At the r2SCAN+rVV10 level, O3-type sodium titanium disulfide shows a unit cell volume (hexagonal axes, 12 atoms) of 217.3 Å³ and a volume per atom of 18.11 Å³. At the HSE06 level, Cu4MoTi5 (space group P4/mmm, No. 123) (remark: doubtful) shows a unit cell volume (10 atoms) of 149.5 Å³ and a volume per atom of 14.95 Å³. According to PET-OMAD-S (machine-learned potential), NbV3C3Si (space group Immm, No. 71) has a unit cell volume (Z = 2) of 173.1 Å³. According to r2SCAN, SnCrPdO6 (space group P42nm, No. 102) has a unit cell volume (Z = 2) of 192.8 Å³. According to rev-vdW-DF2, hexagonal GeSb4Te7 (space group P-3m1) has a unit cell volume (12 atoms) of 380.6 Å³ and a volume per atom of 31.72 Å³. At the PET-OMAD-S (machine-learned potential) level, NbTaP2O10 (space group Pm, No. 6) shows a unit cell volume (14 atoms) of 178.1 Å³ and a volume per atom of 12.72 Å³. At the PET-OMat-S (machine-learned potential) level, NiPdPtCo (space group Cmmm, No. 65) shows a unit cell volume (16 atoms) of 214.1 Å³. At the MACE-MPA-0 (machine-learned potential) level, C5Si9 (space group R3m, No. 160) shows a unit cell volume (hexagonal axes) of 519.3 Å³ and a number of formula units Z of 3. According to BEEF-vdW, NiRuTa2 (space group P4/mmm, No. 123) has a unit cell volume (Z = 1) of 61.18 Å³. According to r2SCAN+D3(BJ), BiSbS3 (space group Cm, No. 8) has a unit cell volume (20 atoms) of 512.6 Å³ and a volume per atom of 25.63 Å³. At the MACE-MPA-0 (machine-learned potential) level, Ni3AgIn2 (space group P-6m2) shows a unit cell volume of 103.4 Å³, a number of formula units Z of 1 and a volume per atom of 17.23 Å³. According to PBE0, rhombohedral bismuth ferrite (space group R3c, No. 161) has a unit cell volume (hexagonal axes) of 376.5 Å³ and a number of formula units Z of 6. At the r2SCAN level, Ni2Nb2Y (space group I4/mmm, No. 139) shows a unit cell volume (Z = 2) of 178.3 Å³. According to r2SCAN+D3(BJ), Ti3S5Se (space group P3m1) has a unit cell volume of 176.0 Å³, a number of atoms in the cell of 9 and a volume per atom of 19.55 Å³. At the r2SCAN+rVV10 level, ZnBaCl4 (space group I41/a, No. 88) shows a unit cell volume of 657.8 Å³, a number of atoms in the cell of 24 and a volume per atom of 27.41 Å³. At the PBEsol level, HfSnLaAs3 (space group P21/m, No. 11) shows a unit cell volume (12 atoms) of 275.1 Å³ and a volume per atom of 22.92 Å³. According to r2SCAN, WScMgLiN4 (space group Pc, No. 7) has a unit cell volume of 196.3 Å³, a number of atoms in the cell of 16 and a volume per atom of 12.27 Å³. According to PET-OMAD-S (machine-learned potential), GaAl2In3P3As3 (space group Cm, No. 8) has a unit cell volume of 578.6 Å³ and a number of formula units Z of 2. According to CAM-B3LYP+SOC, BeZn3Se4 (space group R3m) has a unit cell volume (hexagonal axes, 24 atoms) of 520.4 Å³ and a volume per atom of 21.68 Å³. At the r2SCAN level, RuSbTe (space group P21, No. 4) shows a unit cell volume of 268.4 Å³, a number of formula units Z of 4 and a volume per atom of 22.37 Å³. According to PBEsol, Pb2SSe (space group P3m1) has a unit cell volume of 132.7 Å³, a number of formula units Z of 1 and a volume per atom of 33.18 Å³. At the PBEsol level, B2 RhGa (space group Pm-3m) shows a unit cell volume (2 atoms) of 26.87 Å³ and a volume per atom of 13.44 Å³. At the r2SCAN level, Cu5ScO4 (space group P21/c) shows a unit cell volume of 1041 Å³ and a number of atoms in the cell of 80. According to r2SCAN, In3Ag2Sr (space group P6/mmm, No. 191) has a unit cell volume (18 atoms) of 444.6 Å³. At the PBEsol level, Nb3VC2N2 (space group R3m) shows a unit cell volume (hexagonal axes, 24 atoms) of 245.6 Å³. At the r2SCAN level, Sn3InNaCs4 (space group Cc, No. 9) shows a unit cell volume of 1687 Å³ and a number of atoms in the cell of 36. At the PBEsol+D3 level, Al3AsSb2 (space group P3m1, No. 156) shows a unit cell volume of 159.6 Å³ and a number of atoms in the cell of 6. At the r2SCAN level, orthorhombic lead(II) oxide shows a unit cell volume (8 atoms) of 164.2 Å³ and a volume per atom of 20.53 Å³. At the r2SCAN level, Pd5Ni (space group Cmmm, No. 65) shows a unit cell volume (12 atoms) of 172.1 Å³. According to LDA, Al8CuNi6Pt (space group Pmmm, No. 47) has a unit cell volume of 190.6 Å³ and a number of atoms in the cell of 16. At the r2SCAN+rVV10 level, BiSrNa (space group P63/mmc, No. 194) shows a unit cell volume (Z = 2) of 198.1 Å³. According to SevenNet-l3i5 (machine-learned potential), InAl3O6 (space group Pm) has a unit cell volume of 150.8 Å³ and a number of formula units Z of 1.